Simulation summary

## V3P (space group Pm-3n)
r2SCAN results
lowest zone-center optical phonon frequency (negative if imaginary): 225.8 cm-1

## YNi4Au8 (space group I4/mmm)
r2SCAN results
DOS at E_F with SOC: 0.55 per eV per atom

## Cd3ZnSTe3 (space group R3m)
r²SCAN+D4 results
ΔH_f: -0.59 eV/atom

## Sc5NiAg4 intermetallic (space group P4/mmm), (110) surface plane, 4.6 Å thick film
LDA results
computed band gap: 0.00 eV

## La3Co2 intermetallic (space group R-3c)
r2SCAN results
hyperbolic bandwidth: 0.00 eV
average interband ε₂ between 800 and 2500 nm: 40

## magnesium mercury tin phosphide MgHgSn2P4 (space group I-4)
r²SCAN+rVV10 and r²SCAN results
effective e_33 along the optimum direction: 0.15 C/m2
maximum d_33 over all directions: 1.8 pC/N
largest shear piezoelectric modulus d: 3.5 pC/N
magnitude of d_h: 0.0 pC/N
effective g_33 along the optimum direction: 14.6 mV m/N
highest thickness coupling coefficient k_t²: 0.1 %

## Al8SbAs7 (space group F-43m)
the study of doping limits (r²SCAN, against HSE06's band edges) results
n-type dopability limit below the conduction-band minimum (CBM): -0.71 eV
VBM-referenced Fermi energy at the hole-doping limit: -0.34 eV
minimum of the electron and hole doping limits: -0.71 eV

## Sb3Te2Se2 (space group C2/m), neutral antimony vacancy
r²SCAN+rVV10 results
change in net magnetic moment per vacancy: 0.00 μB

## aluminum silicide Al4Si (space group R-3m)
G0W0 from r²SCAN results
excited-electron lifetime at 2 eV from one-shot GW: 12.2 fs
G₀W₀ IMFP for 2 eV electrons: 18.8 nm
G₀W₀ IMFP for 5 eV electrons: 4.2 nm
G0W0 hole lifetime at 2 eV: 13.0 fs
inelastic scattering length of holes at 2 eV in the G0W0 approximation: 18.1 nm

## indium gallium zinc oxide InGaZnO4 (space group P2/m), vacancy–lithium complex (V_In–Li_Zn), ordered alloy
HSE06 results
remark: Li_Zn–v_In(-4) may not be converged; Li_Zn–v_In can rearrange into a lower defect; shallow levels aren't counted
minimum stable defect charge q: -4 e

## LaAu4Zn2 (space group I4/mmm)
r2SCAN results
DOS at E_F with SOC: 0.42 per eV per atom

## yttrium gold aluminum germanide Y3AuAl3Ge2 (space group P-62m)
r2SCAN results
V_zz(Ge): -10.7 ×10²¹ V/m²
asymmetry parameter η of the Ge EFG tensor: 0.00
unsigned quadrupole coupling constant (QCC) of Ge: 50.7 MHz
highest Ge NQR frequency: 8.45 MHz